Simulation summary

compound, space group, case, method, remark, result
tremolite (Ca₂Mg₅Si₈O₂₄H₂), -, -, DFT-r2SCAN, -, avg. Bader vol. (Ca) 11.7 Å3; avg. Bader vol. (Mg) 4.5 Å3; avg. Bader vol. (H) 3.1 Å3; avg. Bader vol. (Si) 2.8 Å3; avg. Bader vol. (O) 15.5 Å3
GaAuMg₂Se₄, "I4̄2m, no. 121", at a pressure of 2 GPa, DFT-r2SCAN, without LO-TO splitting, highest optical phonon frequency at Γ 301 cm^-1
TmAgSe2, P212121, -, DFT-r2SCAN, -, average longitudinal optical (LO) phonon energy 23 meV
LuBN₂, "R3̄c, no. 167", -, DFT-r2SCAN, -, magnetization M 0.0 μB/atom